First-principles data

Calculations on ScPdPt [P63/mmc] with r2SCAN yield an atomic volume of 16.3 A^3/atom.
Calculations on orthorhombic PbCs2Cl2IBr [Fmm2] with optB88-vdW yield a computed Eg of 2.50 eV.
Calculations on Fm-3m Ir(100) on Fm-3m ZrB12(100), fit 2 with r2SCAN+rVV10 yield an ideal work of separation of 5.25 J/m², a minimum atom–atom distance between film and substrate of 2.26 Å and a Φ(Ir) − Φ(ZrB12) of 1.53 eV.
Calculations on the (110) surface of Zr3Te [I-4] with r2SCAN yield a γ_surf of 1.31 J/m².
With r2SCAN with HSE06 band edges, we obtain for an O vacancy (VO) in orthorhombic WBi2O6 [Aea2] (8b position, fractional coordinates 0.23, 0.25, 0.71) (remark: further charges may be stable; By its imaginary polar vibration the perfect crystal would distort at 0 K, and these numbers are for the undistorted form) a 0–0 transition energy for hole capture starting from charge state 0 of 2.53 eV, an E_rel (h⁺ capture at q = 0) of 0.96 eV, an avg. phonon energy (h⁺ capture at q = 0) of 33 meV, a lower bound on the Huang–Rhys factor S for hole capture in charge state 0 of 29.2, a classical hole capture barrier (q = 0) of 0.64 eV and a PL band maximum ħω_max for radiative capture of a VBM hole in charge state 0 of 1.57 eV.
Calculations on Nb4GaSb2 [I4/mcm] with r2SCAN yield a mean Nb Bader volume of 16.5 Å3, a mean Ga Bader volume of 15.2 Å3 and a mean Sb Bader volume of 27.8 Å3.
Calculations on cubic Sc2C [Fd-3m] with rMS-RPBEl yield a formation energy from the elements of -0.52 eV/atom.
Calculations on rhombohedral NiCo3Pt [R3m] (+1.5% strain along the [010] axis, no transverse cell relaxation) with r2SCAN yield a computed Eg of 0.00 eV.